I-42d MgGeP2(001) on C2/m BiSe2(100); r2SCAN+rVV10 with HSE06 band edges; VBM of MgGeP<sub>2</sub> relative to BiSe<sub>2</sub>: -0.187 eV; CBM of MgGeP<sub>2</sub> relative to BiSe<sub>2</sub>: 0.954 eV